Calculated properties

formula	functional	remark	energy of formation [eV atom⁻¹]
non-crystalline Si0.7Al0.18Y0.12O1.85	r2SCAN meta-GGA	a learned potential made the glass	-3.044
non-crystalline Al0.61Ta0.28Si0.11O1.835	r2SCAN meta-GGA	a learned potential made the glass	-3.036
amorphous Si39La34Mg27 oxide	r2SCAN meta-GGA	a learned potential made the glass	-3.229
amorphous Si62Al38 oxide	r2SCAN meta-GGA	a learned potential made the glass	-2.967
non-crystalline Al0.61Si0.32Ti0.07O1.695	r2SCAN meta-GGA	a learned potential made the glass	-3.042
SiO₂–Ta₂O₅ glass (94.7 mol% SiO₂, 5.3 mol% Ta₂O₅)	r2SCAN meta-GGA	a learned potential made the glass	-2.919
non-crystalline Si0.14Sb0.12Te0.252Se0.488	r2SCAN+D3	a learned potential made the glass	-0.185
non-crystalline Si0.61La0.32Al0.07O1.805	r2SCAN meta-GGA	a learned potential made the glass	-3.212
amorphous Si41Al31Y28 oxide	r2SCAN meta-GGA	a learned potential made the glass	-3.228
amorphous Y42Al32Si26 oxide	r2SCAN meta-GGA	a learned potential made the glass	-3.362
amorphous Al73Si17Sc10 oxide	r2SCAN meta-GGA	a learned potential made the glass	-3.137
non-crystalline silicon yttrium aluminum oxynitride (Y/(Si+Y+Al) = 0.31, Al/(Si+Y+Al) = 0.14, N/(N+O) = 0.31)	r2SCAN meta-GGA	a learned potential made the glass	-2.601
amorphous Si62La30Ta8 oxide	r2SCAN meta-GGA	a learned potential made the glass	-3.173